Calculated properties

trigonal AlBaHSi (space group P3m1) was studied in PBE, where its volume of the conventional unit cell equals 84.59 Å³, its number of formula units Z equals 1 and its volume per atom equals 21.15 Å³.
trigonal AlGa₃In₂N₆ (space group P31m) was studied in r2SCAN, where its unit cell volume (12 atoms) equals 149.9 Å³.
Within r2SCAN, tetragonal InPu₂Si (space group P4/mmm) (remark: not the ground state) is found to have a unit cell volume (Z = 1) of 95.13 Å³.
monoclinic CdO₃Zn₂ (space group Cc) was studied in r2SCAN, where its cell volume equals 314.4 Å³, its number of formula units Z equals 4 and its volume per atom equals 13.10 Å³.
Within OFR2, ScTiB4 (space group P6/mmm) is found to have a unit-cell volume (Z = 1) of 55.41 Å³.
Within r2SCAN, hexagonal BaHgPb (space group P6₃/mmc) is found to have a conventional cell volume of 213.8 Å³, a number of atoms in the cell of 6 and a volume per atom of 35.64 Å³.
rhombohedral AlPdSr₂ (space group R3m) was studied in HSE06, where its unit cell volume (hexagonal axes, Z = 3) equals 418.2 Å³ and its volume per atom equals 34.85 Å³.
Within r2SCAN, monoclinic Ag₂CoS₆V₂ (space group C2/m) is found to have a unit-cell volume (44 atoms) of 850.1 Å³.
Within rev-vdW-DF2, ZrRuPtZn (space group Pmmm) is found to have a conventional cell volume (4 atoms) of 63.40 Å³.
hexagonal NTa (space group P6̄2m) was studied in r²SCAN+SOC, where its unit-cell volume (6 atoms) equals 68.07 Å³.
orthorhombic AcGeTe₄ (space group Pmn2₁) was studied in r²SCAN+D4, where its volume of the conventional unit cell equals 390.6 Å³ and its number of formula units Z equals 2.
Within PBE+U, monoclinic CrFe₄LiO₈ (space group C2/m) is found to have a unit cell volume (28 atoms) of 296.0 Å³.